Compound & Space group & Method & Volume [Å³/atom] \\
\hline
rhombohedral Rb3Ce3HfS8 & R-3m & r2SCAN+rVV10 & 30 \\